First-principles data

DFT (r2SCAN) run on Mg2ZrNi2 in I4/mmm, #139 finished: volume = 16.9 Å³/atom